DFT results

Task: estimate the HSE result for the complex formed by Li replacing Ga and Ca replacing Ga in GaN (remark: shallow levels aren't counted).
Answer: lowest stable charge state -3 e